formula & symmetry & functional & remark & result \\
\hline
non-crystalline Al/Ca-doped SiO$_{2}$ (12 cation % Al and 8 cation % Ca) & - & r2SCAN+rVV10 & a learned potential made the glass & density 2.35 g/cm³ \\
rhombohedral RbNa$_{2}$LaCl$_{6}$ & R3, #146 & r2SCAN with spin–orbit coupling & - & valence spin splitting 16 meV; conduction spin splitting 4 meV \\